Computed values

DFT-r2SCAN gives CdHgSe2 in P3m1 a lowest optical phonon frequency at Γ (imaginary shown as negative) of 19.09 cm⁻¹.

r2SCAN+rVV10 with HSE06 band edges predicts that cubic TbHg(110) on a cubic AlP(110) substrate (remark: this method failed a lab check: a barrier's change between two metals on one substrate; 4f levels left out) has a Schottky barrier to the conduction band of 0.44 eV and a Schottky barrier to the valence band of 1.82 eV.

r2SCAN+U gives Cu2CoGaO4 in P-3m1 a gallium 4p occupation number per atom of 0.7, a centre of gravity of the occupied Ga 4p states with respect to the top of the valence band of -5.70 eV, an oxygen 2p occupation number per atom of 5.0 and a centre of gravity of the occupied O 2p states with respect to the top of the valence band of -4.91 eV.

DFT-r2SCAN predicts that Y2MgGe2 in P4/mbm has a zz component of the Y electric-field-gradient tensor in its principal axis system of 2.73 ×10²¹ V/m², a quadrupole asymmetry parameter for yttrium of 0.98, a zz component of the Mg electric-field-gradient tensor in its principal axis system of -0.42 ×10²¹ V/m², a quadrupole asymmetry parameter for magnesium of 0.00, a modulus of the magnesium nuclear quadrupole coupling e²Qq/h of 2.00 MHz and a highest Mg NQR frequency of 0.601 MHz.

MS-B86bl predicts that Ta2Si3C4Ge in R3m (P = 6 GPa) has a cell volume per atom of 13 Å^3/atom.

DFT-r2SCAN predicts that Ni6ZnGa in P4/mmm has a magnetisation μ0M of 0.32 T and a spin polarization P at the Fermi energy of -59 %.

DFT-r2SCAN predicts that Nb3N in P-6m2 has a magnetization M of 0.0 Bohr magnetons per atom.

DFT-r2SCAN predicts that Ca4HfNb3N8 in R-3m has a reflectivity at 450 nm of 30 %, a reflectivity at 550 nm of 26 %, a reflectivity at 633 nm of 14 % and a reflectivity at 650 nm of 13 %.